Computed values

Formula  Space group  Functional  Result
HfZn2Ge  P4/mmm  DFT (LDA)  cell volume V (Z = 1) 61.42 Å³
CaMn2N2  P-3m1  DFT (r2SCAN)  cell volume V 63.15 Å³; number of formula units Z 1; volume per atom 12.63 Å³